Simulation summary

BaCaFe4O7 (space group Cc) by r2SCAN+U → conventional cell volume (Z = 4) 727.5 Å³